AsHf₂Zr (space group P4₂/n, no. 86), (110) slab | r2SCAN (remark: on (110), next to Hf) | r2SCAN NH₃* dissociation barrier 0.65 eV | transition-state (TS) energy for NH₃ splitting at the r2SCAN level -0.414 eV